First-principles data

monoclinic CdRuO$_{4}$ (P2/c) was studied in HSE06, where its theoretical least direct gap equals 1.28 eV.
Within r2SCAN, cubic KRhO$_{2}$ (Fd$\bar{3}$m) is found to have a volume of 12.4 Å³/atom.
orthorhombic HfZrS$_{2}$ (Pmma) was studied in r2SCAN, where its density equals 8.024 g/cm³, its mean distance to the nearest neighbour equals 2.613 Å, its lattice constant a equals 7.049 Å, its lattice constant b equals 3.356 Å, its lattice constant c equals 5.841 Å and its mean distance from the Hf site to its 6 nearest neighbours equals 2.610 Å.
orthorhombic YWN$_{3}$ (Cmcm) was studied in r2SCAN, where its strongest infrared line equals 612 cm-1, its strongest infrared line's intensity equals 3526 km/mol, its total infrared intensity equals 9261 km/mol and its highest polar longitudinal frequency equals 981 cm-1.
Within r2SCAN, tetragonal Ba$_{2}$InO$_{3}$F (P4/nmm) is found to have a mean Bader basin volume (Ba) of 24.5 Å³, a mean Bader basin volume (In) of 11.6 Å³, a mean Bader basin volume (O) of 14.7 Å³ and a mean Bader basin volume (F) of 16.9 Å³.
trigonal Na$_{6}$OS$_{2}$ (P$\bar{3}$m1) was studied in PBEsol, where its mean electron mass equals 0.25 m_e.
Within r2SCAN+U, PbCo2V2O8 (I41cd) is found to have a mean electron mass of 7.30 m_e.
orthorhombic HfTi$_{2}$SiO$_{8}$ (Cmmm) was studied in PBEsol, where its median energy of the optical transitions equals 6.349 eV.
orthorhombic Ta$_{3}$Al$_{5}$ (Cmmm) was studied in r2SCAN, where its states at Fermi level with spin-orbit coupling equals 0.39 per eV per atom and its cohesive energy with spin-orbit coupling equals 5.33 eV/atom.
Within Eliashberg theory (on r2SCAN's linear response, with PBEsol's spin-orbit correction), Sr8AuN4 (R-3m) is found to have a Sommerfeld coefficient γ in r2SCAN, with any correction for spin-orbit coupling of 8.42 mJ/(mol K²), a superconducting temperature by anisotropic Eliashberg theory in r2SCAN, with any correction for spin-orbit coupling of 0.0 K, an electron-phonon coupling λ of 0.11, a superconducting temperature by isotropic Eliashberg theory of 0.0 K, a product of λ and the phonons' mean square energy in r2SCAN, with any correction for spin-orbit coupling of 68 meV² and a logarithmic mean energy of the phonons that couple in r2SCAN, with any correction for spin-orbit coupling of 14.2 meV.
lithium (110) on lanthanum scandate (010) (orthorhombic perovskite structure) was studied in r2SCAN+rVV10, where its spacing equals 0.76 Å.
Within r2SCAN+rVV10, monoclinic SrLaAgTe$_{3}$ (P2$_{1}$/m) is found to have an electron density of states mass of 0.75 m_e, an effective density of conduction states at 300 K of 1.6e+19 per cm³, a distance to the next conduction band of 0.43 eV, a hole mass of 0.82 m_e, a hole density of states mass of 2.4 m_e and an effective density of valence states at 300 K of 9.3e+19 per cm³.
Within r2SCAN with HSE06 band edges, Pt on Si's site in alpha-quartz SiO2 (P3221) (in the growth that favours it most) is found to have a formation energy with Fermi level at valence band top (charge +2) of 2.80 eV, a formation energy with Fermi level at valence band top (charge +1) of 2.92 eV, a formation energy with Fermi level at valence band top (charge 0) of 4.61 eV, a formation energy with Fermi level at valence band top (charge -1) of 8.31 eV, a formation energy with Fermi level at valence band top (charge -2) of 13.82 eV and a formation energy with Fermi level at valence band top (charge -3) of 21.52 eV.
Within r2SCAN, SrB4O6F2 (P-1) is found to have a shear modulus of 24.5 GPa, a Young's modulus of 56.2 GPa, a Poisson ratio of 0.15, a density of 2.77 g/cm³, a hydrostatic bulk modulus of 11.1 GPa and a universal anisotropy index of 21.
Within PBEsol, zircon scandium vanadate ((110) in-plane biaxial strain of +1.5%) is found to have an energy relative to the unstrained cell of 3.312 meV/atom and a mean in-plane stress, positive in tension of 3.115 GPa.
A neutral O vacancy (V$_{O}$) (site 2 of 4) in monoclinic YTiSi$_{2}$O$_{7}$ (C2) (33-atom supercell) was studied in TASK, where its net spin moment of the cell equals 3 μB and its largest spin moment on one atom equals 0.944 μB.
Within r2SCAN+rVV10 with HSE06 band edges, a Tb antisite on the Dy site (Tb$_{Dy}$) in monoclinic Cs$_{3}$Tb$_{2}$DyS$_{6}$ (C2/m) (defect formation energy minimized over growth conditions) is found to have a formation energy with Fermi level in mid gap of -0.01 eV.
Within r2SCAN, monoclinic La$_{2}$Pd$_{3}$Si$_{2}$ (C2/m) is found to have a colour CIELAB (L*) of 75, a colour CIELAB (a*) of 5, a colour CIELAB (b*) of 1 and a colour CIELAB (C*) of 5.
monoclinic Mg$_{8}$PtGe$_{2}$ (C2/m) was studied in r2SCAN, where its mean interband ε2 from 800 to 2500 nm equals 34.
cubic Li$_{2}$CdGe (Fm$\bar{3}$m) was studied in Meep, on r2SCAN, where its wire-grid extinction ratio at 365 nm equals 25.1 dB and its wire-grid transmittance at 365 nm equals 77 %.
Within HSE06, HfTi3MoC5 (R3m) is found to have a theoretical band gap of 0.00 eV.
orthorhombic Ca$_{2}$Mg$_{2}$(CN$_{2}$)N$_{2}$ (Pnma) was studied in HSE06, of the electrons alone, at long wavelengths, where its birefringence equals 0.157 and its refractive index equals 2.051.
the tin (101)–1L-ZrS$_{2}$ interface was studied in r2SCAN+rVV10 with HSE06 band edges (remark: this method failed a lab check: a barrier's change between two contacts, against spectra), where its electron barrier equals 0.320 eV and its hole barrier equals 1.67 eV.
Cu2GeSSe2 (Cmc21) was studied in PET-OMat-S (machine-learned potential), where its energy of formation equals -0.25 eV/atom.
BaPdSiGe2 (I4mm) was studied in r2SCAN+rVV10, where its density of states within about 0.2 eV of the Fermi level equals 0.377 states/eV per atom.
tetragonal MgRh$_{2}$Ge$_{2}$ (I4/mmm) was studied in r2SCAN, where its states at the Fermi level per eV per atom of its element (Rh 4d) equals 0.40, its states at the Fermi level per eV per atom of its element (Ge 4s) equals 0.049 and its states at the Fermi level per eV per atom of its element (Ge 4p) equals 0.27.
hexagonal La$_{6}$PdGe$_{2}$ (P$\bar{6}$2m) was studied in r2SCAN, where its nearest neighbours (La–Pd) equals 3.04 Å and its nearest neighbours (La–Ge) equals 3.16 Å.
tetragonal Sr$_{2}$Ag$_{2}$SeSF$_{2}$ (P4mm) was studied in r2SCAN+SOC, where its valence spin splitting equals 0.00 meV, its conduction spin splitting equals 0.00 meV and its conduction spin splitting coefficient α equals 0.12 eV Å.
Within r2SCAN, hexagonal Sr$_{2}$Ga$_{3}$Al (P$\bar{6}$m2) is found to have a mean Bader charge (Sr) of 1.38 e, a mean Bader charge (Ga) of -1.14 e and a mean Bader charge (Al) of 0.67 e.
Within vdW-DF-cx, orthorhombic Mg$_{2}$ZnO$_{3}$ (Immm) is found to have a theoretical band gap of 1.36 eV.
cubic Ga$_{3}$AlSb$_{4}$ (P$\bar{4}$3m) (at 8 gigapascals) was studied in r2SCAN, where its theoretical smallest direct gap equals 0.952 eV.
monoclinic Li$_{3}$Ni$_{2}$OsO$_{6}$ (C2/m) was studied in r2SCAN+U, where its elastic constant (C46) equals -14.6 GPa.